Computed values

* CsUTe2F (No. 11): r²SCAN+rVV10 energy above the convex hull 7 meV atom⁻¹, crystal binding energy relative to isolated atoms 4.46 eV atom⁻¹, N(EF) 0.49 per eV per atom, bare Sommerfeld coefficient 5.75 mJ/(mol K²), crystallographic density Dx 5.87 g/cm^3, formation energy per atom including spin-orbit coupling -1.930 eV atom⁻¹
* HfNi2Pt intermetallic (No. 63): r2SCAN energy above the convex hull 0.0 meV atom⁻¹, crystal binding energy relative to isolated atoms 6.09 eV atom⁻¹, N(EF) 0.23 per eV per atom, bare Sommerfeld coefficient 2.16 mJ/(mol K²), crystallographic density Dx 14.74 g/cm^3, formation energy per atom including spin-orbit coupling -0.747 eV atom⁻¹